Computed values

Q: What does DFT-PBEsol give for Pb₂SbI (No. 166)?
A: The lowest zone-center optical phonon frequency (negative if imaginary) is 50.00 cm^-1, the orientation-averaged linear thermal expansion coefficient αL(300 K) is 19.85 ×10⁻⁶ K⁻¹, the Grüneisen parameter at 300 K is 1.805, the Cp (300 K) is 101.88 J/(mol K) and the entropy (298.15 K) is 222.16 J/(mol K).

Q: What does PET-OMAD-S (machine-learned potential) give for MgScPtCu (No. 216)?
A: The lowest zone-center optical phonon frequency (negative if imaginary) is 90.45 cm^-1, the orientation-averaged linear thermal expansion coefficient αL(300 K) is 15.51 ×10⁻⁶ K⁻¹, the Grüneisen parameter at 300 K is 2.087, the Cp (300 K) is 96.40 J/(mol K) and the entropy (298.15 K) is 143.72 J/(mol K).

Task: estimate the PET-OMAD-S (machine-learned potential) result for MgYPdAg (No. 216).
Answer: lowest zone-center optical phonon frequency (negative if imaginary) 73.11 cm^-1, orientation-averaged linear thermal expansion coefficient αL(300 K) 18.01 ×10⁻⁶ K⁻¹, Grüneisen parameter at 300 K 2.120, Cp (300 K) 99.44 J/(mol K) and entropy (298.15 K) 168.24 J/(mol K)

Q: What does DFT-r2SCAN give for ScIn₂AlN₄ (No. 82)?
A: The lowest zone-center optical phonon frequency (negative if imaginary) is 142.5 cm^-1, the orientation-averaged linear thermal expansion coefficient αL(300 K) is 3.333 ×10⁻⁶ K⁻¹, the Grüneisen parameter at 300 K is 0.722, the Cp (300 K) is 145.84 J/(mol K) and the entropy (298.15 K) is 140.80 J/(mol K).